sodium trithiophosphate in Cmc2_1, No. 36, T = 300 K by r2SCAN => lattice thermal conductivity including grain-boundary scattering (100 nm grains) 0.93 W/(m K), lattice thermal diffusivity 0.66 mm²/s, volumetric heat capacity at constant volume 1.74 MJ/(m³ K)